Calculated properties

Task: estimate the HSE result for C4H3ON (P-1).
Answer: theoretical minimum direct band gap 3.12 eV